When holmium digallide (P6/mmm) is calculated with r2SCAN, harmonic, the lowest zone-center optical phonon frequency from r2SCAN (imaginary modes shown as negative) is 37 1/cm, the ω_max(Γ) (r2SCAN, no LO-TO splitting) is 280 1/cm, the lowest cell-doubling phonon frequency (r2SCAN, negative if imaginary) is 47 1/cm, the softest unstable phonon frequency calculated with the r2SCAN functional (negative, or 0 if there is none) is 0 1/cm, the max. phonon freq. (r2SCAN) is 285 1/cm and the mean vibrational frequency from the r²SCAN functional is 138 1/cm.